Computed values

FeCuAl3 (space group P3m1) was studied in r²SCAN, where its unit cell volume equals 71.75 Å³, its number of formula units Z equals 1 and its volume per atom equals 14.35 Å³.
La2WO6 (space group Ccce) was studied in r²SCAN, where its unit cell volume equals 541.4 Å³, its number of formula units Z equals 4 and its volume per atom equals 15.04 Å³.